Calculated properties

| Formula | Space group | Case | Functional | Remark | Result |
|---|---|---|---|---|---|
| ordered InSb<sub>0.5</sub>As<sub>0.5</sub> | #115 | - | r²SCAN | - | bulk modulus 50 GPa |
| spinel zinc gallium oxide | #227 | n-type conduction | PBEsol on HSE06 bands | - | multivalley density of states effective mass (300 K) 0.28 m_0; effective density of states N<sub>eff</sub> at 300 K 0.37 ×10¹⁹ per cm³; S (model, 1e18 cm⁻³, 300 K) -280 μV K⁻¹; highest model-predicted power factor (PF) at 300 K 5.7 μW/(cm K²); high-frequency dielectric constant ε<sub>∞</sub> 3.70; total dielectric constant (electronic + ionic) 10.7 |
| LiSbSe<sub>2</sub> | #166 | - | PET-OMat-S (machine-learned potential) | without LO-TO splitting | highest-frequency Γ mode without LO–TO splitting 230 cm⁻¹ |
| IrAu<sub>5</sub>Zn<sub>6</sub> | #12 | - | r²SCAN | - | real part of the relative permittivity at 633 nm -14; ε″(633 nm) 12 |
| Na<sub>2</sub>PtH<sub>2</sub>F<sub>8</sub> | #12 | - | HSE06 | - | calculated energy band gap 4.8 eV |
| InGaAs (37.5% In)–In<sub>0.1875</sub>Al<sub>0.1875</sub>Ga<sub>0.625</sub>As<sub>0.4375</sub>P<sub>0.5625</sub> heterointerface, strained to In<sub>0.25</sub>Al<sub>0.75</sub>As (001) | - | - | HSE06 + SOC | - | CBO (In<sub>0.1875</sub>Al<sub>0.1875</sub>Ga<sub>0.625</sub>As<sub>0.4375</sub>P<sub>0.5625</sub> − In<sub>0.375</sub>Ga<sub>0.625</sub>As) 0.582 eV; VBO (In<sub>0.375</sub>Ga<sub>0.625</sub>As − In<sub>0.1875</sub>Al<sub>0.1875</sub>Ga<sub>0.625</sub>As<sub>0.4375</sub>P<sub>0.5625</sub>) 0.265 eV; calculated energy gap of In<sub>0.375</sub>Ga<sub>0.625</sub>As 0.764 eV; calculated energy gap of In<sub>0.1875</sub>Al<sub>0.1875</sub>Ga<sub>0.625</sub>As<sub>0.4375</sub>P<sub>0.5625</sub> 1.61 eV |
| (110) YbGa surface | #221 | 7.5 Å slab | MS-PBEl | - | density of states within about 0.2 eV of the Fermi energy 0.633 states/eV per atom |
| CdGa<sub>4</sub>Sb<sub>4</sub>S | #160 | Al interstitial (Al<sub>i</sub>) | a hydrogen-like model (on r²SCAN+rVV10's band mass) | a hydrogen-like estimate | donor depth below E<sub>c</sub> 0.01 eV; deepest defect transition level, from the nearer of the VBM and CBM 0.01 eV |
| NiSi(212)/Si(001) junction with Pt replacing Ni at the interface | - | 1.69×10¹⁴ cm⁻² | HSE06 | the contact is strongly strained; an idealized interface; the same calculation in r2SCAN failed its lab check | dopant energy on the Ni lattice site in the second NiSi atomic layer from the interface, relative to the primary interface site 0.00 eV; ΔE vs. main interface site (Ni site, 3rd atomic layer of NiSi) 0.09 eV; E<sub>rel</sub> (Ni site, NiSi interior, main interface site = 0) 0.21 eV |
| Cs3Na3CdCl8 | R-3m | - | r²SCAN+rVV10 | - | heat of formation -2.0 eV per atom |
| C<sub>6</sub>H<sub>8</sub>K<sub>2</sub>O<sub>8</sub> | #14 | - | r²SCAN+rVV10 | - | heat of formation -1.0 eV per atom |
| Ti3RuCu2 | P4/mmm | - | r²SCAN | - | wavelength of the reflectance dip 440 nm; reflectivity at the dip 45 % |
| xenon(II) fluoride | #139 | +0.75% [001] uniaxial strain | PET-MAD-S 1.6+D3(BJ) (machine-learned potential) | - | cell volume per atom 20 Å³ per atom |
| hexagonal BN(0001) grown on YOF(0001) | - | - | r²SCAN+rVV10 | - | work of separation per unit area 0.313 J m⁻²; minimum distance across the interface d<sub>min</sub> 2.84 angstrom; interface dipole (ID) -0.169 eV |
| (001) europium aluminium borate surface | #5 | O-terminated, with O and Al beneath, from the bulk band edges | HSE06 | - | surface ionization potential 9.2 eV |
| amorphous Si<sub>0.58</sub>Al<sub>0.15</sub>B<sub>0.14</sub>Sr<sub>0.13</sub>O<sub>0.936</sub>N<sub>0.526</sub> | - | - | r²SCAN+rVV10 | a learned potential made the glass | longitudinal sound velocity 6.97 km s⁻¹; transverse elastic wave velocity 3.94 km s⁻¹ |
| La2Rh4Ge3Si | P-4m2 | - | r²SCAN | - | germanium 4s occupation number per atom 1.4; centroid of the occupied Ge 4s PDOS (E<sub>F</sub> = 0) -9.18 eV; germanium 4p occupation number per atom 2.7; centroid of the occupied Ge 4p PDOS (E<sub>F</sub> = 0) -3.44 eV; silicon 3p occupation number per atom 2.7; centroid of the occupied Si 3p PDOS (E<sub>F</sub> = 0) -3.37 eV |
| VNi<sub>2</sub>Ru | #123 | - | r²SCAN | - | optical absorption per unit volume of a small spherical particle in water between 400 and 700 nm 7.3 μm²/μm³; optical absorption per unit volume of a small spherical particle in water between 700 and 1350 nm 2.2 μm²/μm³ |
| Mo3WO12 | Cm | at 4 GPa | HSE06 | - | calculated minimum vertical band gap 2.320 eV |
| chalcopyrite silver indium disulfide | - | Ag-site Ti (Ti<sub>Ag</sub>) | the study of a defect (r²SCAN, against HSE06's band edges) | - | defect formation energy (DFE) with E<sub>F</sub> at the center of the band gap, under defect-favoring growth conditions 1.46 eV |
| Nb<sub>2</sub>Co<sub>2</sub>GaSb | #122 | - | r²SCAN | - | phonon free energy F<sub>ph</sub>(50 K) 38 meV atom⁻¹; phonon free energy F<sub>ph</sub>(100 K) 36 meV atom⁻¹; phonon free energy F<sub>ph</sub>(200 K) 22 meV atom⁻¹; phonon free energy F<sub>ph</sub>(298 K) -2 meV atom⁻¹; phonon free energy F<sub>ph</sub>(600 K) -118 meV atom⁻¹; phonon free energy F<sub>ph</sub>(1000 K) -331 meV atom⁻¹ |
| CaCdGe | #189 | - | r²SCAN | - | solar absorptance of an opaque sample 45 %; visible light transmittance of a 10 nm film 15 %; hyperbolic bandwidth 0.00 eV; mean interband ε″ (800–2500 nm) 9.0 |
| (11-20) AuInBi surface | #186 | 9.0 Å slab | r²SCAN | - | E<sub>surf</sub> 0.3 J m⁻² |
| Cs<sub>2</sub>CaMnBr<sub>6</sub> | #164 | - | r²SCAN+U+rVV10 | - | total magnetic moment per atom 0.0 μB/atom |